Compound  Symmetry  Case  Theory  Remark  Result
TaMo4N5  Amm2  -  HSE  -  density of states within about 0.2 eV of the Fermi level 0.409 states/eV per atom
Zr6Sb2N  C2/m  121Sb Mössbauer spectrum  r²SCAN  -  isomer shift against InSb (Sb) 2.15 mm/s; quadrupole coupling (Sb) -2.78 mm/s; field gradient Vzz (Sb) 6.35 ×10²¹ V/m²; field gradient's asymmetry (Sb) 0.02
beta-Si3N4  P6_3/m  Ag_Si  DD-RSH-CAM  -  transition level above valence band (+1/0) 0.65 eV; transition level below conduction band (+1/0) 6.26 eV; transition level above valence band (0/-1) 1.64 eV; transition level below conduction band (0/-1) 5.28 eV; transition level above valence band (-1/-2) 2.47 eV; transition level below conduction band (-1/-2) 4.45 eV
NaLi2BP2O8  P-1  -  r²SCAN  without LO-TO splitting  highest zone-center phonon frequency 1196 cm⁻¹